Computed values

Compound  Space group  Theory  Average DOS within approximately ±0.2 eV of the Fermi level [states/eV per atom]  Hill-averaged shear modulus GH [GPa]  VRH Young's modulus [GPa]  Poisson's ratio (Hill)  vL (polycrystal) [km/s]  vt (polycrystal) [km/s]
CoVS3  P21/m  DFT-PBEsol  0.495  62.16  154.6  0.244  6.196  3.606